When tetragonal NiCu2Si (I4/mmm, #139) is calculated with vdW-DF3-opt2, the cell volume V is 90.13 Å³ and the number of atoms in the cell is 8. We ran PBE+D3(BJ) on YTe3 (Cmcm) and found that its cell volume V is 460.5 Å³, its number of formula units Z is 4 and its volume per atom is 28.78 Å³. We ran SevenNet-0 (machine-learned potential) on monoclinic Zn2Hg2Se3S (Pm, #6) and found that its cell volume V is 209.5 Å³, its number of formula units Z is 1 and its volume per atom is 26.18 Å³. When Ir is calculated with DFT (PBE), the cell volume V (4 atoms) is 58.11 Å³. When tetragonal MnTe (P42/mnm, #136) is calculated with PET-OMat-S (machine-learned potential) (remark: not the ground state), the cell volume V is 270.6 Å³, the number of formula units Z is 4 and the volume per atom is 33.83 Å³. We ran DFT (PBE) on InAlN2 (R-3m) and found that its cell volume V (hexagonal axes) is 130.9 Å³, its number of atoms in the cell is 12 and its volume per atom is 10.91 Å³. We ran r2SCAN meta-GGA on rhombohedral Na2NiO2 (R-3m, #166) and found that its cell volume V (hexagonal axes) is 213.8 Å³ and its number of formula units Z is 3. When tetragonal Ba2Pt2InSnGe4 (P4mm, #99) is calculated with MACE-MPA-0 (machine-learned potential), the cell volume V (10 atoms) is 240.4 Å³ and the volume per atom is 24.04 Å³. We ran r2SCAN meta-GGA on monoclinic In3Ga2P4Sb (Cm, #8) and found that its cell volume V is 501.9 Å³ and its number of formula units Z is 2. We ran r2SCAN meta-GGA on CrNi3 (Pmmm) (remark: doubtful) and found that its cell volume V (4 atoms) is 44.18 Å³. We ran PET-OMat-S (machine-learned potential) on monoclinic Ga2PAs (Cm, #8) and found that its cell volume V is 356.4 Å³, its number of formula units Z is 4 and its volume per atom is 22.27 Å³. We ran DFT (PBEsol) on monoclinic Ge3Si2C (Cm, #8) and found that its cell volume V is 455.1 Å³ and its number of formula units Z is 4. When rhombohedral Tl2C6S (R-3m, #166) is calculated with r²SCAN+rVV10, the cell volume V (hexagonal axes) is 479.0 Å³ and the number of atoms in the cell is 27. We ran HSE06 hybrid DFT on tetragonal NaCd2GaO4 (I-42m, #121) and found that its cell volume V is 234.8 Å³, its number of formula units Z is 2 and its volume per atom is 14.68 Å³. When Cs2Cm2O5 (Imma) is calculated with r2SCAN meta-GGA, the cell volume V (36 atoms) is 713.2 Å³ and the volume per atom is 19.81 Å³. When Ga3AlP2As2 (Pmm2) is calculated with PET-MAD-S 1.6 (machine-learned potential), the cell volume V is 172.5 Å³ and the number of formula units Z is 1.